First-principles data

RbCuZrSe3 (Cmcm, No. 63) by optB86b-vdW → unit-cell volume 596.9 Å³, number of atoms in the cell 24, volume per atom 24.87 Å³
Ni3Ir4Zn (P-6m2, No. 187) by r2SCAN → unit-cell volume (8 atoms) 104.3 Å³
Cd3MgS3Se (Pmm2) by PET-OMAD-S (machine-learned potential) → unit-cell volume 199.6 Å³, number of formula units Z 1, volume per atom 24.95 Å³
ZnNiSnO4 (Imma, No. 74) by r2SCAN+U → unit-cell volume 318.6 Å³, number of atoms in the cell 28
TaW2N3 (I4/mmm, No. 139) by PET-OMat-S (machine-learned potential) → unit-cell volume 131.0 Å³, number of formula units Z 2
HfZr2TiO8 (P-4m2, No. 115) by PBEsol → unit-cell volume (12 atoms) 128.2 Å³
Cu2ZnSiTe4 (I-4, No. 82) by r2SCAN → unit-cell volume (16 atoms) 425.1 Å³, volume per atom 26.57 Å³
LaMo2Ru2Si2 (Cmmm, No. 65) by r2SCAN → unit-cell volume (Z = 2) 243.6 Å³, volume per atom 17.40 Å³
NiMnCr2O6 (R3, No. 146) by r2SCAN+U → unit-cell volume (hexagonal axes, 30 atoms) 288.3 Å³
Mn2FeGe (F-43m, No. 216) by LDA (remark: doubtful) → unit-cell volume 173.7 Å³, number of formula units Z 4
DyRuSi (Pnma, No. 62) by PET-OMat-S (machine-learned potential) → unit-cell volume 215.3 Å³, number of atoms in the cell 12
Nb3V3AlSn (R3, No. 146) by HSE06 → unit-cell volume (hexagonal axes) 387.1 Å³, number of formula units Z 3
thorium chloride (I41/a, No. 88) by r2SCAN → unit-cell volume (20 atoms) 546.8 Å³, volume per atom 27.34 Å³
Mg2ZnS2Te (Cmc21) by HSE06 → unit-cell volume (24 atoms) 593.3 Å³
In3AlN4 (Pm, No. 6) by LDA → unit-cell volume 110.9 Å³, number of formula units Z 1
Cu2CdPbS2Se2 (Fmm2, No. 42) by PET-MAD-S 1.6 (machine-learned potential) → unit-cell volume 758.0 Å³, number of formula units Z 4
Ni2Sn3 (R-3c, No. 167) by MACE-MPA-0 (machine-learned potential) → unit-cell volume (hexagonal axes) 605.7 Å³, number of atoms in the cell 30
aluminium monoselenide (Cm, No. 8) by r2SCAN+D3(BJ) → unit-cell volume 198.8 Å³, number of formula units Z 4
TaV3Si2C2 (P3m1, No. 156) by r2SCAN+SOC → unit-cell volume (Z = 1) 94.79 Å³
MnZnGa4O8 (F-43m) by r2SCAN → unit-cell volume 593.6 Å³, number of atoms in the cell 56
Ti4FeAl2O (P-3m1, No. 164) by PBEsol → unit-cell volume (Z = 1) 109.7 Å³, volume per atom 13.72 Å³
Cs2AgSb (Cmcm) by GAM → unit-cell volume (16 atoms) 761.3 Å³
Ti3Co3SiGe2 (P-6, No. 174) by AM05 → unit-cell volume 117.4 Å³, number of formula units Z 1
Cd2ZnO3 (Imm2, No. 44) by HSE06+D3 → unit-cell volume (12 atoms) 172.1 Å³
TiTa2Al9 (C2/m, No. 12) by LDA → unit-cell volume (24 atoms) 366.5 Å³, volume per atom 15.27 Å³
MnPdTe2 (P-3m1) by PBEsol → unit-cell volume (Z = 1) 83.97 Å³
Ga5N3As2 (C2, No. 5) by SevenNet-0 (machine-learned potential) → unit-cell volume 326.3 Å³, number of formula units Z 2
ordered Sn0.75Ge0.25Se2 (P2/m, No. 10) by r2SCAN+D3(BJ) → unit-cell volume 305.5 Å³, number of atoms in the cell 12
B3NPAs (P3m1) by LDA → unit-cell volume 61.73 Å³, number of formula units Z 1
SrLaZr2O6 (I-42m, No. 121) by r2SCAN → unit-cell volume (20 atoms) 279.3 Å³, volume per atom 13.96 Å³
TiTaNb2Ge2 (P4mm) by MS-B86bl → unit-cell volume 101.5 Å³, number of formula units Z 1
MgPbHg6Se8 (Pm, No. 6) by r2SCAN → unit-cell volume 485.4 Å³, number of atoms in the cell 16